Within r2SCAN+rVV10 with HSE06 band edges, the ZnP₂(001) (P4₃2₁2)/Rb₂SnCl₆(111) (Fm3̄m) heterojunction, fit 2 is found to have a VBO (ZnP₂ relative to Rb₂SnCl₆) of 2.96 eV and a CBO (ZnP₂ relative to Rb₂SnCl₆) of 1.31 eV.
the ScVO₄(100) (I4₁/amd)/In₅Cl₉(101̄1) (R3̄c) heterojunction was studied in r2SCAN+rVV10 with HSE06 band edges, where its VBO (ScVO₄ relative to In₅Cl₉) equals -1.63 eV and its CBO (ScVO₄ relative to In₅Cl₉) equals -1.17 eV.